We ran r2SCAN on Pd2Ti (I4/mmm) and found that its unit cell volume (6 atoms) is 91.44 Å³.

When Ta2Ti4C5 (C2/m) is calculated with r2SCAN, the unit cell volume (Z = 2) is 251.9 Å³.

When GeSi2C2Sn (P3m1) is calculated with PBE+D3, the unit cell volume is 94.33 Å³, the number of formula units Z is 1 and the volume per atom is 15.72 Å³.

When Sn2CdHgBa4 (R-3m) is calculated with PBE, the unit cell volume (hexagonal axes, 24 atoms) is 917.7 Å³.

We ran LDA on Al4CdZnO8 (F-43m) and found that its unit cell volume is 548.4 Å³, its number of formula units Z is 4 and its volume per atom is 9.793 Å³.

We ran MACE-MPA-0 (machine-learned potential) on Al5P4As (R-3m) and found that its unit cell volume (hexagonal axes) is 498.8 Å³, its number of formula units Z is 3 and its volume per atom is 16.63 Å³.

We ran PET-OMat-S (machine-learned potential) on GeSc2Te4 (I-4m2) and found that its unit cell volume (14 atoms) is 412.8 Å³.

When Zn4CuAu2 (R-3m) is calculated with PET-OMat-S (machine-learned potential), the unit cell volume (hexagonal axes) is 344.8 Å³ and the number of formula units Z is 3.

When Ga6Ge4O15 (P3) is calculated with r2SCAN, the unit cell volume is 302.8 Å³, the number of atoms in the cell is 25 and the volume per atom is 12.11 Å³.

We ran r2SCAN on ZnTe (R3m) and found that its unit cell volume (hexagonal axes, Z = 3) is 171.6 Å³.

When orthorhombic-I ZrO2 is calculated with PBEsol, the unit cell volume (24 atoms) is 267.8 Å³ and the volume per atom is 11.16 Å³.

We ran r2SCAN on Ag6Ba2As5 (I4/mmm) and found that its unit cell volume (Z = 2) is 591.5 Å³ and its volume per atom is 22.75 Å³.